| compound | space group | theory | result |
|---|---|---|---|
| HgTe | F-43m | GGA-PBEsol | cell volume 276.8 Å³; number of atoms in the cell 8 |
| NiAs-type MoN | P63/mmc | GGA-PBEsol | unit cell volume (Z = 2) 39.04 Å³ |
| GeSbSe3 | No. 148 | r2SCAN+D3(BJ) | volume of the unit cell (hexagonal axes) 804.0 Å³; number of formula units Z 6; volume per atom 26.80 Å³ |
| InAl11 | Amm2 | PET-OMat-S (machine-learned potential) | cell volume (24 atoms) 419.4 Å³ |
| W2Sr3O9 | No. 166 | r²SCAN | volume of the unit cell (hexagonal axes) 539.3 Å³; number of atoms in the cell 42; volume per atom 12.84 Å³ |
| Cs3HfMo2S6O24 | No. 143 | r2SCAN+U | cell volume (Z = 1) 587.9 Å³ |
| PtCu6Ga | P-6m2 | r²SCAN | unit cell volume 99.19 Å³; number of formula units Z 1 |
| ordered PbS0.5Se0.5 | No. 123 | MACE-MPA-0 (machine-learned potential) | cell volume 115.3 Å³; number of atoms in the cell 4 |
| BaAl2ZrO6 | P4/mmm | GGA-PBEsol | cell volume V 104.8 Å³; number of formula units Z 1 |
| Fr2HF | No. 141 | r2SCAN+rVV10 | unit cell volume (16 atoms) 481.3 Å³ |
| AuCu3-type YSn3 | Pm-3m | r²SCAN | cell volume (Z = 1) 103.6 Å³ |
| ZrAu | P4/mmm | r²SCAN | cell volume (Z = 1) 39.10 Å³ |